DFT results

Task: estimate the AM05 result for Sr2HfRuO6 in I4/m.
Answer: unit cell volume 255.4 Å³, number of formula units Z 2 and volume per atom 12.77 Å³

Task: estimate the r2SCAN result for BaLa2Ir in R-3m.
Answer: unit cell volume (hexagonal axes) 496.2 Å³, number of formula units Z 3 and volume per atom 41.35 Å³

Q: What does r2SCAN+rVV10 give for CdRb2P2Se6 in P21/c, No. 14?
A: The cell volume (22 atoms) is 639.3 Å³.

Task: estimate the r2SCAN result for NbZrHf2O8 in C2/m, No. 12.
Answer: unit cell volume 297.5 Å³, number of atoms in the cell 24 and volume per atom 12.40 Å³

Q: What does PBEsol give for Cs2AgTaS4 in Fddd?
A: The cell volume (Z = 8) is 2018 Å³.

Q: What does PW91 give for NbHfN2 in R-3m, No. 166?
A: The unit cell volume (hexagonal axes, Z = 3) is 136.3 Å³ and the volume per atom is 11.36 Å³.

Q: What does PBEsol give for MnMoVGe in F-43m, No. 216 (remark: not the ground state)?
A: The volume of the conventional unit cell is 209.3 Å³ and the number of formula units Z is 4.

Task: estimate the MACE-MPA-0 (machine-learned potential) result for MgPbSSe in P2/m.
Answer: unit cell volume (8 atoms) 192.2 Å³